Simulation summary

compound  space group  system  theory  energy of the lowest unoccupied d state above the CBM (G0W0 from r2SCAN) [eV]
cubic perovskite CoMgH3  -  start: r²SCAN  spin-polarised G₀W₀@r2SCAN  0.00
Ni2CdO3  P-3m1, trigonal  start: r²SCAN  spin-polarised G₀W₀@r2SCAN  2.04